NaAl4As3Te2 (space group I-4m2) by HSEsol => enthalpy of formation -0.6 eV atom⁻¹
BaTiS3 (space group Cmc21) by r2SCAN+rVV10 => enthalpy of formation -2.0 eV atom⁻¹